orthorhombic Sn2InMg5 (Immm) / r²SCAN (remark: elastically unstable) / density ρ: 4.14 g/cm^3
triclinic Ga2Zn3CdAg2S8 (P1), H(i) center, defect formation energy minimized over growth conditions / r2SCAN with HSE06 band edges / ΔHf (EF = E_VBM + Eg/2): 1.47 eV
CrZn5 (Cmmm) / r²SCAN / NN Zn–Zn separation: 2.62 angstrom / Cr–Zn nearest-neighbor distance: 2.71 angstrom
orthorhombic AgMg5Y6 (Cmmm) / r²SCAN / formation energy: -0.13 eV/atom